Computed values

formula	space group	system	theory	Sommerfeld coefficient γ [mJ/(mol K²)]
tetragonal As2LaNiPd	No. 119	+0.5% biaxial strain in the (110) plane	PBEsol+DMFT	4.955
monoclinic Co2Cr	No. 8	at 8 GPa	PBEsol+DMFT	14.115
ScCo2Sn	Fm-3m	-	PBEsol+DMFT	33.620
rhombohedral SSeV	No. 166	on the lattice of TaSeS	PBEsol+DMFT	19.053
rhombohedral CoGeSr2	No. 160	-	PBEsol+DMFT	14.096
Tl-2212 (Ba2CaCu2O8Tl2)	-	at 12 GPa	PBEsol+DMFT	4.30
tetragonal Ag5NbZn4	No. 123	-	PBEsol+DMFT	9.19
orthorhombic CdTi2	No. 69	-	PBEsol+DMFT	6.390
orthorhombic B4CrLu	No. 65	-	PBEsol+DMFT	1.440
tetragonal GeP4VZn2	No. 82	on the lattice of Zn2GeSiP4	PBEsol+DMFT	22.336
monoclinic HfNiSi3Ti	No. 6	-	PBEsol+DMFT	12.372
tetragonal In6Sc4TiZr	No. 139	-	PBEsol+DMFT	34.27